Ga2 Ge1 Te1 (#122)
functional: r²SCAN+rVV10 shifted to the HSE06 gap
calculated absorption onset relative to the band gap: 0.10 eV
direct absorption onset at α = 10 μm⁻¹: 2.13 eV
optical absorption coefficient for vertical transitions at a wavelength of 589 nm: 9.2 per μm
η_max of an ideal 0.5 μm thick solar cell (direct transitions only): 29.6 %

Nd2 Se5 U1 (#62)
functional: r²SCAN+rVV10 shifted to the HSE06 gap
remark: 4f levels left out
calculated absorption onset relative to the band gap: 0.04 eV
direct absorption onset at α = 10 μm⁻¹: 2.75 eV
optical absorption coefficient for vertical transitions at a wavelength of 589 nm: 4.2 per μm
η_max of an ideal 0.5 μm thick solar cell (direct transitions only): 28.4 %

As1 Cd1 N1 Th1 (#166)
functional: r²SCAN shifted to the HSE06 gap
calculated absorption onset relative to the band gap: 0.56 eV
direct absorption onset at α = 10 μm⁻¹: 2.77 eV
optical absorption coefficient for vertical transitions at a wavelength of 589 nm: 2.6 per μm
η_max of an ideal 0.5 μm thick solar cell (direct transitions only): 18.8 %

As2 S6 Sn3 (#147)
functional: r²SCAN+rVV10 shifted to the HSE06 gap
calculated absorption onset relative to the band gap: 0.60 eV
direct absorption onset at α = 10 μm⁻¹: 1.88 eV
optical absorption coefficient for vertical transitions at a wavelength of 589 nm: 26 per μm
η_max of an ideal 0.5 μm thick solar cell (direct transitions only): 15.3 %

Fr1 S8 Sc5 (#12)
functional: r²SCAN shifted to the HSE06 gap
calculated absorption onset relative to the band gap: 0.43 eV
direct absorption onset at α = 10 μm⁻¹: 3.36 eV
optical absorption coefficient for vertical transitions at a wavelength of 589 nm: 0.00 per μm
η_max of an ideal 0.5 μm thick solar cell (direct transitions only): 4.4 %

Ga2 Se5 Sn2 (#33)
functional: r²SCAN+rVV10 shifted to the HSE06 gap
calculated absorption onset relative to the band gap: 0.16 eV
direct absorption onset at α = 10 μm⁻¹: 2.27 eV
optical absorption coefficient for vertical transitions at a wavelength of 589 nm: 3.7 per μm
η_max of an ideal 0.5 μm thick solar cell (direct transitions only): 20.4 %

Ca2 Co1 O6 Po1 (#14)
functional: r²SCAN+U shifted to the HSE06 gap
calculated absorption onset relative to the band gap: 0.30 eV
direct absorption onset at α = 10 μm⁻¹: 2.46 eV
optical absorption coefficient for vertical transitions at a wavelength of 589 nm: 3.3 per μm
η_max of an ideal 0.5 μm thick solar cell (direct transitions only): 22.8 %

O12 Sm6 Tc1 (#148)
functional: r²SCAN shifted to the HSE06 gap
remark: 4f levels left out
calculated absorption onset relative to the band gap: 0.07 eV
direct absorption onset at α = 10 μm⁻¹: 3.13 eV
optical absorption coefficient for vertical transitions at a wavelength of 589 nm: 0.00 per μm
η_max of an ideal 0.5 μm thick solar cell (direct transitions only): 13.6 %

Mg1 O24 V12 Zn6 (#1)
functional: r²SCAN+U shifted to the HSE06 gap
calculated absorption onset relative to the band gap: 0.05 eV
η_max of an ideal 0.5 μm thick solar cell (direct transitions only): 27.6 %

Br2 F1 Fe1 Tl1 (#123)
functional: r²SCAN+U shifted to the HSE06 gap
calculated absorption onset relative to the band gap: 1.02 eV
direct absorption onset at α = 10 μm⁻¹: 4.16 eV
optical absorption coefficient for vertical transitions at a wavelength of 589 nm: 0.00 per μm
η_max of an ideal 0.5 μm thick solar cell (direct transitions only): 1.6 %

K2 Pb1 Te4 Zr1 (#10)
functional: r²SCAN shifted to the HSE06 gap + SOC
calculated absorption onset relative to the band gap: 0.35 eV
direct absorption onset at α = 10 μm⁻¹: 1.64 eV
optical absorption coefficient for vertical transitions at a wavelength of 589 nm: 34 per μm
η_max of an ideal 0.5 μm thick solar cell (direct transitions only): 15.2 %

Dy1 Pb2 S6 U1 (#146)
functional: r²SCAN+rVV10 shifted to the HSE06 gap
remark: 4f levels left out
calculated absorption onset relative to the band gap: 0.30 eV
direct absorption onset at α = 10 μm⁻¹: 2.67 eV
optical absorption coefficient for vertical transitions at a wavelength of 589 nm: 0.00 per μm
η_max of an ideal 0.5 μm thick solar cell (direct transitions only): 11.6 %